V2Cu2AlIn (P4mm), 1:1 superlattice; DFT (r2SCAN); density: 7.176 g/cm³; mean distance to the nearest neighbour: 2.558 Å; lattice constant a: 3.123 Å; lattice constant c: 8.795 Å; mean distance from Al to its 14 nearest neighbours: 2.784 Å; mean distance from In to its 14 nearest neighbours: 2.921 Å